First-principles data

Q: What does r2SCAN give for CsLiUF₈ in I4̄, #82?
A: The NN Li–F separation is 1.92 angstrom, the NN U–F separation is 2.10 angstrom and the NN Cs–F separation is 2.94 angstrom.

Task: estimate the OFR2 result for Mn₅Rh in P6̄2m, #189.
Answer: density of states within about 0.2 eV of the Fermi energy 1.234 states/eV per atom

Task: estimate the AM05 result for Mg₄Pd₂Ag₃ in P3̄m1, #164 (remark: doubtful: it includes the strain energy of another functional's geometry).
Answer: ΔEf -0.39 eV/atom

Q: What does LDA give for Mg₃Pt₂Au in P4/mmm, #123?
A: The density of states within about 0.2 eV of the Fermi energy is 0.248 states/eV per atom.